{"compound": "calcium ferrite-type strontium scandate", "system": "Fe replacing Sc, 4c position, (x, y, z) = (0.07, 0.25, 0.39), growth chemical potentials minimizing the defect's E_form", "method": "r2SCAN with HSE06 band edges", "remark": "further charges may be stable", "defect formation energy at the valence band maximum (q = 0) [eV]": 0.64, "defect formation energy at the valence band maximum (q = -1) [eV]": 3.92, "defect formation energy at the valence band maximum (q = -2) [eV]": 9.10, "defect formation energy at the valence band maximum (q = -3) [eV]": 14.81}
{"compound": "Sc2PtCu2", "space_group": "Immm", "method": "r²SCAN", "magnitude of e²qQ/h at the Cu site [MHz]": 48.0, "maximum copper nuclear quadrupole resonance (NQR) frequency [MHz]": 24.4}
{"compound": "R-3c TeO3(01-12) on P3221 SiO2(10-10)", "method": "r2SCAN+rVV10", "shortest nearest-neighbour distance across the interface [Å]": 1.63}
{"compound": "V2Ru3Ir3", "space_group": "P-6m2", "method": "HSE06", "near-Fermi-level density of states (DOS, window half-width ≈ 0.4 eV) [states/eV per atom]": 0.785}